DFT results

CuSr2Ge (P2_1/m) by r2SCAN → states at the Fermi level 0.42 per eV per atom
Ga3Pd2NiMg3 (P-62m) by r2SCAN → states at the Fermi level 0.33 per eV per atom